- a-Ge43Se36Te21: r²SCAN+rVV10 (remark: a learned potential made the glass; its conductivities tend to be high) Cahill-Pohl minimum thermal conductivity at 300 K 0.30 W/(m K), Cahill-Pohl minimum thermal conductivity at high temperature 0.31 W/(m K), longitudinal speed of sound 2.49 km/s, transverse speed of sound 1.37 km/s
- a-Hf0.62Si0.38OxNy (N/(N+O) = 0.41): r²SCAN+rVV10 (remark: a learned potential made the glass) Cahill-Pohl minimum thermal conductivity at 300 K 0.99 W/(m K), Cahill-Pohl minimum thermal conductivity at high temperature 1.1 W/(m K), longitudinal speed of sound 5.24 km/s, transverse speed of sound 2.77 km/s
- a-Si0.86B0.14O1.93: r²SCAN+rVV10 (remark: a learned potential made the glass) Cahill-Pohl minimum thermal conductivity at 300 K 1.0 W/(m K), Cahill-Pohl minimum thermal conductivity at high temperature 1.1 W/(m K), longitudinal speed of sound 5.55 km/s, transverse speed of sound 3.34 km/s
- a-Si0.63Y0.37O1.815: r²SCAN+rVV10 (remark: a learned potential made the glass) Cahill-Pohl minimum thermal conductivity at 300 K 0.97 W/(m K), Cahill-Pohl minimum thermal conductivity at high temperature 1.1 W/(m K), longitudinal speed of sound 5.33 km/s, transverse speed of sound 2.96 km/s
- a-Hf0.9Ba0.1O1.9: r²SCAN+rVV10 (remark: a learned potential made the glass) Cahill-Pohl minimum thermal conductivity at 300 K 0.83 W/(m K), Cahill-Pohl minimum thermal conductivity at high temperature 0.91 W/(m K), longitudinal speed of sound 4.51 km/s, transverse speed of sound 2.34 km/s
- a-Ta0.31Hf0.28Ti0.21Ge0.2O2.155: r²SCAN+rVV10 (remark: a learned potential made the glass) Cahill-Pohl minimum thermal conductivity at 300 K 0.82 W/(m K), Cahill-Pohl minimum thermal conductivity at high temperature 0.89 W/(m K), longitudinal speed of sound 4.25 km/s, transverse speed of sound 2.36 km/s
- a-Sn0.29Zn0.29In0.28Ge0.14O1.57: r²SCAN+rVV10 (remark: a learned potential made the glass) Cahill-Pohl minimum thermal conductivity at 300 K 0.89 W/(m K), Cahill-Pohl minimum thermal conductivity at high temperature 0.98 W/(m K), longitudinal speed of sound 4.75 km/s, transverse speed of sound 2.44 km/s
- a-Ge37S19Se14Te30: r²SCAN+rVV10 (remark: a learned potential made the glass; its conductivities tend to be high) Cahill-Pohl minimum thermal conductivity at 300 K 0.29 W/(m K), Cahill-Pohl minimum thermal conductivity at high temperature 0.29 W/(m K), longitudinal speed of sound 2.42 km/s, transverse speed of sound 1.35 km/s
- a-Si0.72C0.28 (2.301 g/cc): r²SCAN+rVV10 (remark: a learned potential made the glass) Cahill-Pohl minimum thermal conductivity at 300 K 1.2 W/(m K), Cahill-Pohl minimum thermal conductivity at high temperature 1.5 W/(m K), longitudinal speed of sound 8.01 km/s, transverse speed of sound 5.11 km/s
- amorphous Hf51Ti49 oxide: r²SCAN+rVV10 (remark: a learned potential made the glass) Cahill-Pohl minimum thermal conductivity at 300 K 0.98 W/(m K), Cahill-Pohl minimum thermal conductivity at high temperature 1.1 W/(m K), longitudinal speed of sound 5.02 km/s, transverse speed of sound 2.60 km/s
- a-Al0.44Ti0.33Si0.17La0.06O1.75: r²SCAN+rVV10 (remark: a learned potential made the glass) Cahill-Pohl minimum thermal conductivity at 300 K 1.2 W/(m K), Cahill-Pohl minimum thermal conductivity at high temperature 1.5 W/(m K), longitudinal speed of sound 6.44 km/s, transverse speed of sound 3.57 km/s
- amorphous Sb31Ge23P7Se39: r²SCAN+rVV10 (remark: a learned potential made the glass; its conductivities tend to be high) Cahill-Pohl minimum thermal conductivity at 300 K 0.34 W/(m K), Cahill-Pohl minimum thermal conductivity at high temperature 0.34 W/(m K), longitudinal speed of sound 2.71 km/s, transverse speed of sound 1.49 km/s